Computed values

At the HSE12 level, Sc₂GaAlN₄ (No. 123) shows a unit cell volume of 81.46 Å³ and a number of atoms in the cell of 8. According to MACE-MPA-0 (machine-learned potential), InGa₂PAs₂ (No. 156) has a unit cell volume of 148.2 Å³ and a number of formula units Z of 1. At the r2SCAN level, Gd3O4 (C2/m) shows a unit cell volume of 440.2 Å³, a number of formula units Z of 4 and a volume per atom of 15.72 Å³. At the optB86b-vdW level, Ba(IO3)2 (R3) shows a unit cell volume (hexagonal axes) of 513.3 Å³ and a number of atoms in the cell of 27. According to PBEsol, CaMgTa4O10 (Amm2) has a unit cell volume of 474.7 Å³ and a number of formula units Z of 2. At the MACE-MPA-0 (machine-learned potential) level, In₃AlSb₃As (No. 25) shows a unit cell volume of 260.3 Å³ and a number of atoms in the cell of 8. According to PBEsol, Nb₂TaVGe₂ (No. 71) has a unit cell volume (12 atoms) of 190.7 Å³. According to MACE-MPA-0 (machine-learned potential), NaFePb₂O₆ (No. 146) has a unit cell volume (hexagonal axes, 30 atoms) of 403.7 Å³. According to PBEsol, Ti₄FeIr₂Co (No. 166) has a unit cell volume (hexagonal axes) of 330.1 Å³ and a number of atoms in the cell of 24. According to r2SCAN, Ca₃Cu₂Sn₃ (No. 12) has a unit cell volume of 387.7 Å³ and a number of formula units Z of 2. At the PET-OMAD-S+D3(BJ) (machine-learned potential) level, K₂Na₂H₄SeS₃ (No. 8) (remark: doubtful: it relaxed to a cell whose proportions differ from the given one's by over 8%) shows a unit cell volume (Z = 2) of 449.3 Å³. At the r²SCAN+SOC level, In₃Sb₂ (No. 164) shows a unit cell volume of 155.5 Å³ and a number of formula units Z of 1. According to vdW-DF-cx, Au2TeBr6 (R-3) has a unit cell volume (hexagonal axes) of 746.8 Å³, a number of formula units Z of 3 and a volume per atom of 27.66 Å³. According to PBEsol, HfLi₂Ag₂Hg (No. 8) has a unit cell volume (12 atoms) of 209.8 Å³ and a volume per atom of 17.48 Å³. According to PBE, TaZrN₂ (No. 156) has a unit cell volume (4 atoms) of 57.03 Å³. According to HISS, Sr₂AuCuP₂ (No. 187) has a unit cell volume of 131.8 Å³ and a number of formula units Z of 1. According to PBEsol, GaScO3 (Cm) has a unit cell volume of 222.8 Å³ and a number of atoms in the cell of 20. At the r²SCAN+rVV10 level, Fr₃K₂AgSb₂ (No. 166) shows a unit cell volume (hexagonal axes, 24 atoms) of 1004 Å³. At the PET-OMAD-S+D3(BJ) (machine-learned potential) level, BeCd₆Te₇ (No. 146) shows a unit cell volume (hexagonal axes) of 1298 Å³, a number of formula units Z of 3 and a volume per atom of 30.90 Å³. According to PET-OMat-S (machine-learned potential), SnSi₂O₆ (No. 21) has a unit cell volume (Z = 2) of 297.0 Å³. At the r²SCAN+rVV10 level, PbCdZnCl₆ (No. 163) shows a unit cell volume (Z = 2) of 457.2 Å³. At the r²SCAN+rVV10 level, Y2PtAs (Cmcm) shows a unit cell volume (16 atoms) of 373.4 Å³. At the rev-vdW-DF2 level, ZnSe (No. 194) shows a unit cell volume (4 atoms) of 78.18 Å³. At the SCAN level, TiCu₃ (No. 221) (remark: doubtful: the cell isn't fully relaxed) shows a unit cell volume (4 atoms) of 51.76 Å³. At the PBEsol level, Mg3Au2In (P4/mmm) shows a unit cell volume of 114.1 Å³, a number of atoms in the cell of 6 and a volume per atom of 19.01 Å³. According to r2SCAN, Ti₂TaIr₃ (No. 51) has a unit cell volume (12 atoms) of 183.2 Å³. According to rVV10, TaSn₂Pt₂Se₁₀ (No. 164) has a unit cell volume of 363.0 Å³ and a number of atoms in the cell of 15. At the rev-vdW-DF2 level, SeOF₂ (No. 11) (remark: doubtful: two programs disagree under rev-vdW-DF2) shows a unit cell volume of 126.5 Å³, a number of formula units Z of 2 and a volume per atom of 15.82 Å³. According to PET-OMat-S (machine-learned potential), TaNb₂C₃ (No. 12) has a unit cell volume (24 atoms) of 272.2 Å³ and a volume per atom of 11.34 Å³. At the MS-PBEl level, PtAlGe (F-43m) shows a unit cell volume (Z = 4) of 209.3 Å³. According to HSE06, Ti3VC2Si2 (Pm) has a unit cell volume (Z = 1) of 99.38 Å³ and a volume per atom of 12.42 Å³. At the HSE12s+SOC level, TeO3 (Pnma) shows a unit cell volume of 184.6 Å³ and a number of atoms in the cell of 16.